Computed values

r2SCAN gives B₃BiF₁₂ (P6₃/m, no. 176) a bulk modulus K of 27 GPa.
r2SCAN gives ZnSO₄·H₂O (C2/c, no. 15) a magnitude of the H quadrupole coupling constant of 0.215 MHz, a highest nuclear quadrupole resonance frequency of hydrogen of 0.165 MHz, an EFG tensor eigenvalue V_zz for S of -1.17 ×10²¹ V/m², an asymmetry parameter of the electric field gradient at S of 0.91, a magnitude of the S quadrupole coupling constant of 1.97 MHz and a highest nuclear quadrupole resonance frequency of sulfur of 1.11 MHz.